First-principles data

| Compound | Space group | Functional | Y 4d orbital occupancy per atom | Y 4d-band center vs. EF (occupied states) [eV] | Sc 3d orbital occupancy per atom | Sc 3d-band center vs. EF (occupied states) [eV] | Pt 5d orbital occupancy per atom | Pt 5d-band center vs. EF (occupied states) [eV] |
|---|---|---|---|---|---|---|---|---|
| tetragonal YSc₂Pt₃ | P4/mmm, no. 123 | r²SCAN | 2.1 | -2.96 | 1.8 | -3.06 | 9.0 | -3.68 |